Calculated properties

| Compound | Symmetry | Method | Result |
|---|---|---|---|
| lutetium tungsten fluoride LuWF₆ | Fm3̄m | SevenNet-0 (machine-learned potential) | unit-cell volume 610.4 Å³; number of formula units Z 4; volume per atom 19.08 Å³ |
| KAg2Cl3 | Cmcm | r2SCAN+rVV10 | cell volume V (24 atoms) 665.8 Å³; volume per atom 27.74 Å³ |